Task: estimate the r2SCAN+rVV10 result for Ca6SbAs2I3 [C2/m, no. 12].
Answer: unit cell volume (Z = 2) 760.3 Å³